Computed values

DD-PBE0 run on C₂HgN₂Se₂ (space group C2/m, #12), same cell size and shape as C₂HgN₂S₂ finished: calculated electronic band gap = 3.41 eV
HSE06 run on LaTaO₄ (space group P2/c, #13) finished: calculated electronic band gap = 5.54 eV
r²SCAN run on ScNb₂AlB₄ (space group P6₃/mmc, #194) finished: calculated electronic band gap = 0.00 eV
HSE06 run on Ba₃Ca₂Ge₂N₆ (space group C2/c, #15) finished: calculated electronic band gap = 2.62 eV
MGGAC run on Nb (space group Fddd, #70), biaxially strained by +0.75% in the (010) plane finished: calculated electronic band gap = 0.00 eV; vs experiment: unstrained Nb (phase not stated): band gap = 0 eV (a metal, no gap)
DD-RSH-CAM run on Ba₂CaS₃ (space group P-3m1, #164) finished: calculated electronic band gap = 3.63 eV
r²SCAN run on MgTi5 (space group Cm) finished: calculated electronic band gap = 0.00 eV
r2SCAN+rVV10 run on RbK₅Si₁₂O₂₇ (space group P321, #150) finished: calculated electronic band gap = 4.33 eV